Simulation summary

formula & symmetry & case & functional & density of states within about 0.4 eV of the Fermi energy [states/eV per atom] \\
\hline
Nb$_4$AlSnC$_2$ (niobium aluminum tin carbide) & P-6m2, No. 187 & B atom occupying a C lattice site (BC), substitution level 1/8 & r2SCAN & 0.438 \\